Computed values

- Al₄Ir₂Mn (No. 166): r²SCAN FM stabilisation energy with both spin configurations on a common structure 11.2 meV per magnetic atom, Δ(E_AFM − EFM) per +1% volumetric strain 0.72 meV per magnetic atom, local moment size ratio mFM/m_AFM 0.99, volume change on going from antiparallel to parallel spin order 0.07 %
- Al₆Ir₅Rh (No. 65): r²SCAN atomic volume 13.4 Å³/atom
- AlPt₂ (No. 51), -1% isotropic strain within the (100) plane: GGA-PBEsol computed energy band gap 0.00 eV
- CdK₂Br₂Cl₂ (No. 12): HSE highest Γ-point phonon frequency of the simulation cell 232.4 cm^-1
- NbPuSr₂O₆ (No. 12): r2SCAN shifted to the HSE06 gap n(0) 2.28, electronic dielectric constant 5.21, index of refraction at 589 nm 2.74, Δn (long-wavelength limit) 0.140, birefringence (λ = 589 nm) 0.200, direct absorption onset at α = 1 μm⁻¹ 1.85 eV
- MnAuSb (F-43m): r²SCAN reflectance trough wavelength 690 nm, reflectance at the dip minimum 57 %
- ZnCN₂ (No. 122), -1% [110] uniaxial strain: r²SCAN ε(0) 6.7
- Ga₂BaGeSe₆ (No. 15): HSE computed energy band gap 2.28 eV [experiment: Ga2BaGeSe6 (R3): band gap 2.81 eV]